{"compound": "AlSc₅CsTe₂", "space_group": "No. 123", "method": "GGA-PBE", "energy of formation [eV/atom]": -0.64}